Calculated properties

cubic Sc3SiC [#221] | DFT (r2SCAN) | ΔH_f -0.78 eV/atom